crystal & method & remark & dielectric constant (electronic part) & ε(0) \\
\hline
glassy Ta$_2$O$_5$-Ga$_2$O$_3$ (42 mol% Ga$_2$O$_3$, balance Ta$_2$O$_5$) & r2SCAN+rVV10 & a learned potential made the glass & 3.90 & 16.0 \\
glassy Si$_{0.65}$Ba$_{0.35}$O$_x$N$_y$ (N/(N+O) = 0.55) & r2SCAN+rVV10 & a learned potential made the glass & 3.51 & 11.8 \\
glassy Sn$_{0.5}$Si$_{0.3}$Ge$_{0.2}$O$_2$ & r2SCAN+rVV10 & a learned potential made the glass & 3.29 & 9.82 \\
glassy Si$_{0.69}$Y$_{0.31}$O$_x$N$_y$ (N/(N+O) = 0.2) & r2SCAN+rVV10 & a learned potential made the glass & 3.13 & 9.15 \\